DFT results

[r2SCAN+rVV10] Pr2Cd3Sb4 (space group C2/c) (remark: 4f moments left out): total magnetic moment per formula unit = 0.00 μB
[PBE] Co2PtAl (space group Pmmm) (remark: another spin order may be lower): net moment = 2.56 μB/formula unit
[PBEsol] Mn2Co3GaS8 (space group No. 166) (remark: not the ground state): net moment per formula unit = 9.01 μB
[r2SCAN+rVV10] MgTi2CN2 (space group No. 164): total spin moment = 0.00 μB per formula unit
[r2SCAN] Ba2PbTiO6 (space group Fm-3m): magnetic moment = 0.00 μB per formula unit
[r2SCAN] Ce2MgGe2 (space group No. 127): total magnetic moment per formula unit = 0.00 μB
[r2SCAN+rVV10] Hg3GeO2F6 (space group No. 164): magnetic moment = 0.00 μB/formula unit
[r2SCAN+U] Ca3MnFe12Ti16O48 (space group Fmm2) (remark: the magnetic order is undecided): magnetic moment per formula unit = 27.00 μB
[r2SCAN] Ba4Y2Co6O13 (space group Fmmm): total magnetic moment = 0.03 μB/formula unit
[PBEsol] O3-LiVO2 (remark: in its own antiferromagnetic order): net magnetic moment = 0.00 μB/formula unit
[r2SCAN+rVV10] Sc2SbAs (space group No. 166): magnetic moment = 0.00 μB per formula unit
[optB86b-vdW] ScSbS3 (space group No. 12): total magnetic moment = 0.00 μB/formula unit
[r2SCAN+U] CsWF6 (space group C2/c): magnetic moment per formula unit = 1.00 μB
[r2SCAN] Ba3Ir2O9 (space group No. 167): total magnetic moment per formula unit = 0.00 μB
[PBEsol] B2 CoFe: magnetic moment per formula unit = 4.47 μB
[PBEsol] C40 NbSi2: net magnetic moment = 0.00 μB per formula unit
[r2SCAN+rVV10] MgNpCl6 (space group R-3): magnetic moment per formula unit = 3.00 μB
[LAK] KZn4P3 (space group No. 166): total magnetic moment = 0.00 μB per formula unit
[PBEsol] rock-salt LaSb (space group No. 225): net magnetic moment = 0.00 μB/formula unit
[PBE] FeCo4 (space group Pnma): total spin moment = 8.86 μB/formula unit
[r2SCAN+rVV10] Cu2ZnSiSe3S (space group No. 1): magnetic moment = 0.00 μB/formula unit
[vdW-DF2] CoPd7 (space group No. 139): net moment per formula unit = 4.07 μB
[HSE06] MnCu2TeO6 (space group No. 146): magnetic moment = 3.0 μB per formula unit
[BEEF-vdW] Cr2Ti3Hf2N7 (space group No. 160) (remark: another spin order may be lower): magnetic moment = 4.25 μB per formula unit